Computed values

When Ga2AlAs3 (Imm2) is calculated with DFT-PBEsol, the unit cell volume (12 atoms) is 276.1 Å³.

When CaPt3BeGe (P-6m2) is calculated with DFT-r2SCAN, the unit cell volume is 99.66 Å³, the number of formula units Z is 1 and the volume per atom is 16.61 Å³.

When orthorhombic CaGa<sub>2</sub>S<sub>4</sub> (Cccm, no. 66) is calculated with r²SCAN+rVV10, the unit cell volume (Z = 4) is 608.7 Å³.

We ran PET-OMat-S (machine-learned potential) on orthorhombic Hf<sub>5</sub>ZrAl<sub>2</sub>C<sub>2</sub> (Amm2, no. 38) and found that its unit cell volume is 349.8 Å³ and its number of atoms in the cell is 20.

We ran AM05 on rhombohedral Cu<sub>3</sub>VSeS<sub>3</sub> (R3m, no. 160) and found that its unit cell volume (hexagonal axes) is 470.5 Å³ and its number of atoms in the cell is 24.

When hexagonal Ge (P6<sub>3</sub>/mmc, no. 194) is calculated with PET-OMat-S (machine-learned potential), the unit cell volume (4 atoms) is 77.54 Å³ and the volume per atom is 19.39 Å³.

We ran DFT-HSE06 on Li2PtO2 (Immm) and found that its unit cell volume (10 atoms) is 104.1 Å³ and its volume per atom is 10.41 Å³.

We ran DFT-r2SCAN on garnet-type Ca<sub>3</sub>Lu<sub>2</sub>Ge<sub>3</sub>O<sub>12</sub> and found that its unit cell volume (Z = 8) is 2058 Å³.

We ran r²SCAN+rVV10 on rhombohedral SnSbSe (R-3m, no. 166) and found that its unit cell volume (hexagonal axes) is 536.4 Å³ and its number of atoms in the cell is 18.

We ran r²SCAN+U on trirutile CoTa<sub>2</sub>O<sub>6</sub> and found that its unit cell volume is 206.6 Å³, its number of atoms in the cell is 18 and its volume per atom is 11.48 Å³.

We ran DFT-PBEsol on CsRbMnCl4Br2 (I-4m2) and found that its unit cell volume is 517.8 Å³ and its number of formula units Z is 2.

We ran DFT-r2SCAN on orthorhombic BiGa<sub>2</sub>AlN<sub>4</sub> (Fmm2, no. 42) and found that its unit cell volume (32 atoms) is 419.0 Å³.

When trigonal LiFeF<sub>6</sub> (P312, no. 149) is calculated with GAM, the unit cell volume (Z = 1) is 94.86 Å³ and the volume per atom is 11.86 Å³.

When orthorhombic Li<sub>2</sub>TiO<sub>3</sub> (Imm2, no. 44) is calculated with DFT-HSE06, the unit cell volume (Z = 2) is 103.0 Å³.

We ran PET-OMat-S (machine-learned potential) on ZrNbBi (I4/mmm) and found that its unit cell volume is 274.6 Å³ and its number of formula units Z is 4.

When 10H-ZnS (P6<sub>3</sub>mc, no. 186) is calculated with DFT-PBEsol, the unit cell volume (20 atoms) is 384.3 Å³.

We ran r²SCAN+rVV10 on monoclinic SnGeSeS (Pm, no. 6) and found that its unit cell volume (8 atoms) is 193.4 Å³ and its volume per atom is 24.17 Å³.

When La2Y2PSbBi2 (P2/m) is calculated with PET-MAD-S 1.6 (machine-learned potential), the unit cell volume (8 atoms) is 252.3 Å³.

When trigonal HfZr<sub>2</sub>B<sub>4</sub>Cl<sub>2</sub> (P-3m1, no. 164) is calculated with optB86b-vdW, the unit cell volume (9 atoms) is 121.5 Å³.

When monoclinic Au<sub>2</sub>ZnIn<sub>2</sub>Se<sub>4</sub>S (Cm, no. 8) is calculated with HSE12s+SOC, the unit cell volume (Z = 2) is 516.1 Å³ and the volume per atom is 25.80 Å³.

We ran PET-OMAD-S (machine-learned potential) on tetragonal LiIn<sub>2</sub>SbTe<sub>2</sub> (I-4m2, no. 119) and found that its unit cell volume is 397.4 Å³ and its number of atoms in the cell is 12.

We ran DFT-r2SCAN on AlNbO4 (Cmmm) and found that its unit cell volume (12 atoms) is 123.6 Å³.

We ran PET-MAD-S 1.6 (machine-learned potential) on tetragonal CdHgZn<sub>2</sub>S<sub>4</sub> (P-42m, no. 111) and found that its unit cell volume is 179.7 Å³ and its number of atoms in the cell is 8.

We ran DFT-r2SCAN on rhombohedral Li<sub>4</sub>MgAs<sub>2</sub> (R3m, no. 160) and found that its unit cell volume (hexagonal axes) is 347.3 Å³ and its number of atoms in the cell is 21.